Computed values

DFT-PBEsol run on Cu2ZnSnS2Se2 (space group C2) finished: cell volume = 335.4 Å³, number of formula units Z = 2
DFT-r2SCAN run on Na3BS3 (space group C2/c) finished: unit cell volume = 573.4 Å³, number of formula units Z = 4
DFT-PBEsol run on scheelite-type BaMoO4 (space group I41/a) finished: unit cell volume (24 atoms) = 392.6 Å³, volume per atom = 16.36 Å³
DFT-PBEsol run on W2CoB2 (space group Immm) finished: conventional cell volume (Z = 2) = 101.0 Å³
SCAN run on LiScO2 (space group P-6m2) finished: unit cell volume = 45.37 Å³, number of atoms in the cell = 4
PET-MAD-S 1.6 (machine-learned potential) run on InBSb2 (space group R3m) finished: unit-cell volume (hexagonal axes) = 307.1 Å³, number of formula units Z = 3
DFT-r2SCAN run on Li2OsSi3 (space group P63/mmc) finished: unit cell volume (12 atoms) = 171.0 Å³
DFT-r2SCAN run on RhSbTe (space group Pmn21) finished: unit cell volume = 138.9 Å³, number of formula units Z = 2
DFT-r2SCAN run on La2AlSi3 (space group Imm2) finished: volume of the unit cell = 268.9 Å³, number of atoms in the cell = 12, volume per atom = 22.41 Å³
DFT-PBEsol run on TiIrRhAl (space group Imm2) finished: unit cell volume = 111.7 Å³, number of atoms in the cell = 8
DFT-r2SCAN run on Cd2SSe (space group Cm) finished: unit cell volume = 433.2 Å³, number of formula units Z = 4
SCAN+rVV10 run on AuCuSi (space group F-43m) finished: cell volume (Z = 4) = 182.2 Å³
DFT-r2SCAN run on Fe5Co6In (space group Immm) finished: unit cell volume (24 atoms) = 288.7 Å³
DFT-r2SCAN run on GeBi2Se2Te2 (space group I-4m2) finished: cell volume (14 atoms) = 435.5 Å³
DFT-r2SCAN run on Ba2NiSi (space group Cmcm) finished: volume of the unit cell (Z = 4) = 441.9 Å³
r²SCAN+rVV10 run on Cs2PdBi2 (space group Cmcm) finished: unit cell volume = 797.2 Å³, number of formula units Z = 4, volume per atom = 39.86 Å³
r²SCANh run on KLa20Ag3S32 (space group I-4) finished: volume of the conventional unit cell = 2682 Å³, number of formula units Z = 2
DFT-r2SCAN run on Li4RhH4 (space group I4/m) finished: unit cell volume = 159.1 Å³, number of atoms in the cell = 18
DFT-PBEsol run on TiSiGe (space group C2/m) finished: cell volume = 356.2 Å³, number of atoms in the cell = 24
r²SCAN+rVV10 run on C6H14N2O2Si (space group P-1) finished: volume of the conventional unit cell = 463.5 Å³, number of atoms in the cell = 50
DFT-PBEsol run on MgWO4 (space group I41/a) finished: unit cell volume = 260.2 Å³, number of formula units Z = 4
DFT-r2SCAN run on TiOF (space group P4/mmm) finished: unit-cell volume = 32.07 Å³, number of atoms in the cell = 3
DFT-PBEsol run on In2AlP2As (space group Imm2) finished: unit cell volume = 293.4 Å³, number of atoms in the cell = 12
DFT (LDA) run on CeSi2 (space group I41/amd) finished: unit cell volume = 226.2 Å³, number of formula units Z = 4
DFT-PBEsol run on U2BiN2 (space group I4/mmm) finished: volume of the conventional unit cell (10 atoms) = 182.9 Å³, volume per atom = 18.29 Å³
DFT-r2SCAN run on CaCdSi2O4(OH)4 (space group P1) finished: unit cell volume = 154.6 Å³, number of formula units Z = 1
DFT-HSE06 run on ZrW2Si6 (space group C222) finished: unit cell volume (18 atoms) = 255.8 Å³, volume per atom = 14.21 Å³
DFT-PBEsol run on SrEuAu2P2 (space group Imm2) finished: volume of the unit cell (Z = 4) = 522.0 Å³, volume per atom = 21.75 Å³
r²SCAN+rVV10 run on Hg7In32MoSe24 (space group P1) finished: cell volume (Z = 1) = 1770 Å³, volume per atom = 27.65 Å³
r²SCAN+rVV10 run on La2Se3 (space group Pnma) finished: unit-cell volume = 560.8 Å³, number of formula units Z = 4, volume per atom = 28.04 Å³
DFT (LDA) run on RuGa2 (space group Fddd) finished: conventional cell volume (Z = 8) = 324.2 Å³, volume per atom = 13.51 Å³
r²SCAN+rVV10 run on Bi3O3SF (space group Cmc21) finished: volume of the unit cell (Z = 4) = 523.8 Å³, volume per atom = 16.37 Å³